DFT-r2SCAN run on PtPdSr₂N₂ (space group Pmmm, no. 47) finished: number of 4d electrons per palladium atom in filled states = 9.0, Pd 4d-band center vs. E_F (occupied states) = -3.33 eV, number of 5d electrons per platinum atom in filled states = 8.6, Pt 5d-band center vs. E_F (occupied states) = -3.84 eV, number of 2p electrons per nitrogen atom in filled states = 4.4, N 2p-band center vs. E_F (occupied states) = -4.05 eV
DFT-r2SCAN run on B2 cobalt aluminide, dilute Sn solute (remark: it replaces Al) finished: enthalpy of dissolution per solute atom at saturation = 1.06 eV, ΔV on adding the solute = 8.3 Å³ per solute atom
DFT-r2SCAN run on Sc₄SbS₃(101̄2) slab (space group P6₃/mmc, no. 194) finished: work function = 3.65 eV
EAM (force field) run on Cu₂AgNi (space group I4̄m2, no. 119) finished: frequency of the lowest Γ-point optical mode (negative values denote imaginary frequencies) = 126.5 1/cm
MACE-MPA-0 (machine-learned potential) run on Ni₄CoFe₂(110) slab (space group I4/mmm, no. 139), 8.7 Å thick film finished: surface energy γ = 2.74 J/m²
r²SCAN+rVV10 run on SnRhSr (space group P4/nmm, no. 129), 119Sn Mössbauer spectrum finished: isomer shift at Sn nuclei (CaSnO₃ or SnO₂ standard) = 1.77 mm/s, Sn Mössbauer ΔE_Q = 0.21 mm/s, electric field gradient V_zz at Sn = -2.51 ×10²¹ V/m², quadrupole asymmetry parameter for tin = 0.00
HSE06 with spin–orbit coupling run on Cd₀.₄₃₇₅Zn₀.₅₆₂₅S–Ge heterointerface, pseudomorphic on Ge(110) (remark: this method failed a lab check: barrier for electrons) finished: ΔE_c (Ge relative to Cd0.4375Zn0.5625S) = 0.181 eV
DFT-r2SCAN run on Cu₂Ni₂Co (space group R3̄m, no. 166) finished: calculated density = 9.24 g/cc, ΔE vs. competing phases = 25 meV per atom, E_coh = 4.35 eV/atom, electronic DOS g(E_F) = 0.74 per eV per atom
DFT-r2SCAN run on Ag₂Pd (space group I4/mmm, no. 139) finished: unscreened Drude plasma frequency ħω_p = 7.25 eV, minimum unscreened plasma energy over polarizations = 7.19 eV, LSPR quality factor −ε′/ε″ (λ = 633 nm) = 0.49, solar-weighted absorptance of an optically thick sample = 32 %, visible transmittance T_vis at a film thickness of 10 nm = 33 %, width of the photon-energy range with hyperbolic dispersion = 0.00 eV
rVV10 run on C₂₆H₁₀F₂N₄S₂ (space group P1̄, no. 2), at a pressure of 3 GPa (remark: doubtful: the cell isn't fully relaxed) finished: electron effective mass = 0.85 m0
r²SCAN with spin–orbit coupling run on InSiP3 (space group Pnma), electrons (remark: The undoped crystal's own electrons and holes change the coefficient by 10 μV/K or more up to 10¹⁸ per cm³ at 300 K, up to 10¹⁹ at 600 K and up to 10²⁰ at 900 K, and the second set's often at heavier doping and lower temperature too. Those values hang on the gap, and on giving electrons and holes the same relaxation time. r2SCAN usually makes a gap too narrow. HSE06 gives these bands a gap of 0.50 eV) finished: S at carrier concentration 1e+18 cm⁻³ and T = 900 K = -36 μV/K, S at carrier concentration 1e+19 cm⁻³ and T = 900 K = -72 μV/K, S at carrier concentration 1e+20 cm⁻³ and T = 900 K = -211 μV/K, S at carrier concentration 1e+21 cm⁻³ and T = 900 K = -107 μV/K
DFT-PBEsol run on rocksalt gallium nitride (space group Fm3̄m, no. 225) finished: bulk modulus B = 231 GPa [measured: bulk modulus = 208 GPa (NaCl type, bulk material, high-pressure phase, high-pressure X-ray diffraction)]
DFT-r2SCAN run on Y2Rh5ZnGa2 (space group P4/mbm) finished: V/N = 16.4 A^3/atom
DFT-r2SCAN run on zeta-Ti₄N₃ finished: unscreened Drude plasma frequency ħω_p = 3.60 eV, minimum unscreened plasma energy over polarizations = 3.35 eV, lowest plasmon frequency = 11.98 eV, LSPR quality factor −ε′/ε″ (λ = 633 nm) = 0.47, solar-weighted absorptance of an optically thick sample = 39 %, visible transmittance T_vis at a film thickness of 10 nm = 31 %
r²SCAN+rVV10 with HSE06 band edges run on InBiTe₂ (space group R3m, no. 160), point defect Inᵢ, under the most favorable growth conditions for the defect (remark: further charges may be stable; The perfect crystal gains by a distortion that a defect or a carrier set off in another calculation, so it is probably unstable at 0 K, and these numbers are for the undistorted form) finished: energy of formation for net charge +1 with the electron chemical potential at the VBM = 0.54 eV, energy of formation for net charge -1 with the electron chemical potential at the VBM = 0.71 eV
DFT-r2SCAN run on CrSc₂C₃(100) slab (space group Pbam, no. 55), top layer Sc (out of ScC), then Cr, C, C (out of ScC), C, 2 Sc, C and ScC finished: local moment on the chromium atoms nearest the surface = 2.32 μB